Computed values

Mg2MnNb2O8 (C2/c, monoclinic), (100) facet / the study of adsorption in HSE06 (starting from r2SCAN's structures) / OH adsorption energy (HSE06) 0.44 eV